[r2SCAN with HSE06 band edges] Cu2HgGeSe2S2 (C2), F on Se's site: (1+/0) thermodynamic transition level above the valence band edge = 0.75 eV, (1+/0) thermodynamic transition level below the conduction band edge = 0.01 eV